monoclinic Sn5Te6 (C2/m, monoclinic), (110) face, 6.2 Å film by HSE -> work function 4.7 eV
tetragonal In3Pd4Hf (I4/mmm, tetragonal), (100) face, 11.6 Å film by GGA-PBEsol -> work function 4.5 eV